DFT results

According to r2SCAN meta-GGA, CaFePdGe2 (space group I-4m2) has a formation energy per atom of -0.50 eV per atom.

According to r2SCAN meta-GGA, Ba4PbSbO8 (space group Cmmm) has a formation energy per atom of -2.37 eV per atom.

According to HSE06 hybrid DFT, SrTaAsO6 (space group P312) has a formation energy per atom of -2.45 eV per atom.

According to r2SCAN meta-GGA, Mg3HfNi8Ga4 (space group P-6m2) has a formation energy per atom of -0.36 eV per atom.

At the r2SCAN+rVV10 level, Rb2PdCuF6 (space group Fm-3m) shows a formation energy per atom of -2.28 eV per atom.

According to WC, FeNi2Se4 (space group C2/m) (remark: doubtful: it includes the strain energy of another functional's geometry) has a formation energy per atom of -0.21 eV per atom.

At the DFT-LDA level, BaPdRuSiGe (space group C222) (1 + 1 superlattice) shows a formation energy per atom of -0.65 eV per atom.

According to r2SCAN+rVV10, C14H12N4O4 (space group Pc) has a formation energy per atom of -0.15 eV per atom.